| compound | space group | method | result |
|---|---|---|---|
| Ag6 O6 Te1 | R-3 | PBEsol | unit cell volume (hexagonal axes) 549.4 Å³; number of atoms in the cell 39; volume per atom 14.09 Å³ |
| AlAgZn | P-6m2 | LAK | cell volume (Z = 1) 51.68 Å³; volume per atom 17.23 Å³ |
| C4 Mo1 V3 | P4/mmm | r2SCAN | conventional cell volume 74.54 Å³; number of formula units Z 1 |
| Ge2 Pb3 S2 Se3 | R3m | PBEsol | unit-cell volume (hexagonal axes, 30 atoms) 735.1 Å³ |
| H2 Hf1 Se1 | R3m | HSE12s | unit cell volume (hexagonal axes, Z = 3) 139.9 Å³ |
| Pb3 S2 Se2 Sn1 | Pmm2 | MACE-MPA-0 (machine-learned potential) | volume of the conventional unit cell 226.6 Å³; number of atoms in the cell 8; volume per atom 28.32 Å³ |
| Ge2STeSe2 | Cm | rVV10 | unit cell volume (12 atoms) 365.1 Å³; volume per atom 30.43 Å³ |
| MgZnSe2 | Pmm2 | PET-MAD-S 1.6 (machine-learned potential) | cell volume 97.91 Å³; number of formula units Z 1 |